First-principles data

At the DFT (r2SCAN) level, orthorhombic Y3ZnN (yttrium zinc nitride) (#62) shows a real dielectric function ε_1(633 nm) of 4.1 and an ε_2 at 633 nm of 14.